Calculated properties

Within the study of a defect (r²SCAN, against HSE06's band edges), the oxygen vacancy (V_{O}) in Mg2TiO4 (dimagnesium titanate) (No. 91) is found to have a mid-gap defect formation enthalpy ΔH_f(V_O) under extreme oxygen-poor growth conditions of -0.49 eV.